Simulation summary

r²SCAN with HSE06 band edges run on monoclinic Ca₁₁Al₁₄O₃₂ (space group C2, No. 5), Sm_Ca, 4c site (0.13, 0.36, 0.39) finished: unpaired electrons outside 4f shells (charge +1) = 0.00, unpaired electrons outside 4f shells (charge 0) = 1
r²SCAN with HSE06 band edges run on tetragonal KIO₄ (space group I4₁/a, No. 88), Nd_K (remark: further charges may be stable) finished: unpaired electrons outside 4f shells (charge +2) = 0.00, unpaired electrons outside 4f shells (charge +1) = 1